DFT results

When Gd2OSe2 (Pnma) is calculated with DFT (r2SCAN), the isochoric heat capacity (50 K) is 41.5 J/(mol K), the isochoric heat capacity (100 K) is 79.0 J/(mol K), the isochoric heat capacity (200 K) is 106.0 J/(mol K), the isochoric heat capacity (298 K) is 115.0 J/(mol K), the isochoric heat capacity (600 K) is 122.0 J/(mol K) and the isochoric heat capacity (1000 K) is 124.0 J/(mol K).
When Ti4Ga2CN (No. 164) is calculated with DFT (r2SCAN), the energy above hull is 1 meV/atom, the cohesive energy is 5.69 eV/atom, the states at Fermi level is 0.44 per eV per atom, the unenhanced Sommerfeld coefficient is 8.40 mJ/(mol K²) and the density is 5.59 g/cm³.
When lanthanum nickel nitride (La2NiN2) (No. 139) is calculated with DFT (r2SCAN), the energy above hull is 0.0 meV/atom, the cohesive energy is 5.67 eV/atom, the states at Fermi level is 0.18 per eV per atom, the unenhanced Sommerfeld coefficient is 2.10 mJ/(mol K²) and the density is 7.11 g/cm³.
When ScFe2BP (No. 107) is calculated with DFT (r2SCAN), the energy above hull is 143 meV/atom, the cohesive energy is 5.27 eV/atom, the states at Fermi level is 0.41 per eV per atom, the unenhanced Sommerfeld coefficient is 4.80 mJ/(mol K²) and the density is 5.48 g/cm³.
When Y4CTe2Se (No. 10) is calculated with DFT (r2SCAN), the energy above hull is 14 meV/atom, the cohesive energy is 5.37 eV/atom, the states at Fermi level is 0.34 per eV per atom, the unenhanced Sommerfeld coefficient is 6.32 mJ/(mol K²), the density is 5.90 g/cm³ and the formation energy with spin-orbit coupling is -1.465 eV/atom.
We ran PBEsol+DMFT on Co4CuSe8 (F-43m) and found that its electronic heat capacity coefficient γ is 24.86 mJ/(mol K²).
We ran DFT (r2SCAN) on yttrium manganese silicide (YMnSi2) (No. 11) and found that its energy above hull is 7 meV/atom, its cohesive energy is 4.81 eV/atom, its states at Fermi level is 0.40 per eV per atom, its unenhanced Sommerfeld coefficient is 3.80 mJ/(mol K²) and its density is 4.77 g/cm³.
We ran PET-OMAD-S (machine-learned potential) on the Mg-Zr-Ir-Ga compound MgZrIrGa (No. 216) and found that its lowest optical phonon at the zone centre (negative if imaginary) is 125.4 cm⁻¹, its mean linear thermal expansion coefficient at 300 K is 11.95 10⁻⁶/K, its mean Grüneisen parameter at 300 K is 2.091, its heat capacity at constant pressure at 300 K is 95.28 J/(mol K) and its entropy at 298.15 K is 136.80 J/(mol K).